Computed values

We ran r2SCAN on Zr5NbRh4 (P4/mmm) and found that its EFG V_zz (Nb) is 10.1 ×10²¹ V/m², its η of the EFG at Nb is 0.00, its Nb NQCC (absolute value) is 77.9 MHz and its highest Nb NQR frequency is 13.0 MHz.

We ran r2SCAN on Mg8GaAl2 (Immm) and found that its EFG V_zz (Ga) is -3.79 ×10²¹ V/m², its η of the EFG at Ga is 0.79, its Ga NQCC (absolute value) is 15.7 MHz, its highest Ga NQR frequency is 8.62 MHz, its EFG V_zz (Al) is -0.51 ×10²¹ V/m² and its η of the EFG at Al is 0.81.

We ran r2SCAN on Sr2AcNbO6 (P21/c) and found that its EFG V_zz (Nb) is 2.67 ×10²¹ V/m², its η of the EFG at Nb is 0.98, its Nb NQCC (absolute value) is 20.7 MHz and its highest Nb NQR frequency is 3.16 MHz.

When CsRaP (Pnma) is calculated with r²SCAN+rVV10, the EFG V_zz (Cs) is 4.07 ×10²¹ V/m², the η of the EFG at Cs is 0.91, the Cs NQCC (absolute value) is 0.337 MHz, the highest Cs NQR frequency is 0.066 MHz, the EFG V_zz (Ra) is 15.8 ×10²¹ V/m² and the η of the EFG at Ra is 0.42.

We ran r2SCAN on TlAsTeO₆ (P312) and found that its EFG V_zz (Te) is 4.46 ×10²¹ V/m², its η of the EFG at Te is 0.00, its EFG V_zz (O) is -11.8 ×10²¹ V/m², its η of the EFG at O is 0.96, its O NQCC (absolute value) is 7.32 MHz and its highest O NQR frequency is 1.95 MHz.

We ran r2SCAN on Pd₁₄CuGa (Amm2) and found that its EFG V_zz (Cu) is 2.54 ×10²¹ V/m², its η of the EFG at Cu is 0.01, its Cu NQCC (absolute value) is 13.5 MHz, its highest Cu NQR frequency is 6.75 MHz, its EFG V_zz (Ga) is -2.62 ×10²¹ V/m² and its η of the EFG at Ga is 0.40.

We ran r²SCAN+rVV10 on K₂LaBiS₄ (P2/m) and found that its EFG V_zz (La) is 5.56 ×10²¹ V/m², its η of the EFG at La is 0.12, its La NQCC (absolute value) is 27.7 MHz, its highest La NQR frequency is 5.92 MHz, its EFG V_zz (Bi) is 3.18 ×10²¹ V/m² and its η of the EFG at Bi is 0.63.

We ran r2SCAN on Na₂CaTiO₄ (I-42m) and found that its EFG V_zz (O) is 0.71 ×10²¹ V/m², its η of the EFG at O is 0.04, its O NQCC (absolute value) is 0.437 MHz and its highest O NQR frequency is 0.131 MHz.